Calculated properties

At the HSE06 hybrid DFT level, the (101) MgBeSi₂P₄ surface in I4̄ (outermost layer P, subsurface Be, from the bulk band edges) shows a CBM depth below vacuum of 4.4 eV.
At the r2SCAN+rVV10 level, Sc₂Se₃ in P2₁/m (for T = 300 K) shows a median speed of heat-carrying phonons along the lowest-κ direction of 1.6 km s⁻¹ and a median lifetime of the phonons responsible for heat conduction along the hardest heat-flow direction of 29 ps.
At the r2SCAN shifted to the HSE06 gap level, Fr₆BaF₈ in Fm3̄m shows a RI (long-wavelength limit) of 1.52, an electronic dielectric constant of 2.31, a refractive index at a wavelength of 589 nm of 1.53, a νd of 71, a direct absorption onset at α = 1 μm⁻¹ of 6.77 eV and a calculated excess of the optical onset over the energy gap of 0.48 eV.
At the PET-OMat-S (machine-learned potential) level, Gd₂Cu₂S₅ in P4₂/m shows a second-order elastic constant C44 of 2.08 GPa and a ν_VRH of 0.414.
At the r2SCAN meta-GGA level, Pt₁₂InSn₃ in P4/mmm shows a mean interband ε″ (800–2500 nm) of 25.
According to HSE06 + spin-orbit coupling, holes in LaY₇O₁₂ in I2₁2₁2₁ has a Seebeck coefficient S at T = 600 K and doping concentration 1e+18 cm⁻³ of 725 uV/K, a Seebeck coefficient S at T = 600 K and doping concentration 1e+19 cm⁻³ of 526 uV/K, a Seebeck coefficient S at T = 600 K and doping concentration 1e+20 cm⁻³ of 328 uV/K and a Seebeck coefficient S at T = 600 K and doping concentration 1e+21 cm⁻³ of 130 uV/K.
At the HSE06 hybrid DFT level, MgGa₂Si₂ in I4/mmm shows a ΔEf of 0.2 eV per atom.
According to r2SCAN+rVV10 with HSE06 band edges, Sm substituting for Cd (Sm_Cd) in ordered Cd₀.₈₇₅Zn₀.₁₂₅Te in F4̄3m (24g site at (0.0, 0.25, 0.25)) (remark: further charges may be stable; 4f levels left out) has a transition level ε(0/+1) measured from the VBM of 1.59 eV and a transition level ε(0/+1) measured down from the CBM of 0.01 eV.
At the r2SCAN+rVV10 with HSE06 band edges level, In on the Zn site (In_Zn) in ZnInGeAs₃ in Cm (remark: further charges may be stable) shows a transition level ε(0/+1) measured from the VBM of 0.30 eV and a transition level ε(0/+1) measured down from the CBM of 0.00 eV.
At the r2SCAN meta-GGA level, HfZr₂Ir₂CuAl₃ in Amm2 (remark: metallic, and in good metals electrons carry most of the heat) shows a Pugh ratio (K/G) of 2.17, a longitudinal speed of sound of 5.23 km s⁻¹, a S-wave velocity VS of 2.79 km s⁻¹, an average speed of sound of 3.12 km s⁻¹, a TD of 361 K and a minimal lattice thermal conductivity (k_min) of 0.91 W/(m K).
At the r2SCAN meta-GGA level, MgCr₂Pd₈ in C2/m shows a ΔEf of -0.3 eV per atom.
At the r2SCAN+rVV10 shifted to the HSE06 gap level, Rb2MgNp2Se6 in C2/m shows a refractive index n for 589 nm light polarised normal to (001) of 2.21, a RI at 589 nm (along b) of 2.51 and an a-axis refractive index at 589 nm of 2.51.
At the r2SCAN meta-GGA level, Ti₂Mo₂AgCu₃ in P4mm shows a density of states N(E) averaged over approximately EF ± 0.2 eV of 0.983 states/eV per atom.
According to PBE0, the Cu-Ga pair (Cu_Zn–Ga_Zn) in B4 ZnO has a complex binding energy ((Cu_Zn–Ga_Zn)⁺¹ formed from Cu_Zn⁰ + Ga_Zn⁺¹, positive if bound) of 0.08 eV.
According to r2SCAN meta-GGA, Cr2IrPt in Pmm2 has a cell volume per atom of 14 Å³ per atom.
At the r2SCAN+SOC level, the (100) SrAgZn₂In surface in Imm2 (slab thickness = 6.5 Å) shows a calculated electronic band gap of 0.0 eV.
At the r2SCAN meta-GGA level, ordered In₀.₄Ga₀.₆ in Fdd2 shows a mean In Bader volume of 24.2 Å³ and a mean Ga Bader volume of 20.2 Å³.
According to r2SCAN meta-GGA, Ca₃Pt₆SiB₂ in R3̄m has an ωp of 4.22 eV, an RMS Fermi velocity of 5.96 ×10⁵ m/s, an interconnect figure of merit ρλ of 17.2 ×10⁻¹⁶ Ω m², a lowest plasma frequency ωp of 3.73 eV, a highest plasma frequency ωp in any direction of 5.06 eV and a resistivity × MFP along the best axis of 11.8 ×10⁻¹⁶ Ω m².
According to r2SCAN meta-GGA, Sr₂Ir₃PtSi₄ in P4̄m2 has a density of states at the Fermi level with spin-orbit coupling of 0.41 per eV per atom.
According to mBEEF, ordered Sn₀.₅Ge₀.₅Se in R3̄m (+1% strain applied along the [112̄0] axis) has a cell volume per atom of 25 Å³ per atom.
According to r2SCAN+rVV10, Ca2In in Cmcm (remark: doubtful: it includes the strain energy of another functional's geometry) has a total energy with respect to the P6̄2m structure of 94.35 meV atom⁻¹.
According to r2SCAN meta-GGA, Y2Ni3RuGe4 in P-4m2 has a Fermi-level density of states of 0.34 per eV per atom.
According to r2SCAN meta-GGA, LaNiZn in P6̄2m has an optical absorption per unit volume of a small spherical particle in water between 400 and 700 nm of 17 μm²/μm³ and an optical absorption per unit volume of a small spherical particle in water between 700 and 1350 nm of 5.1 μm²/μm³.
According to GGA-PBEsol, CdGa₄Sb₄S in R3m has a cell volume per atom of 28 Å³ per atom.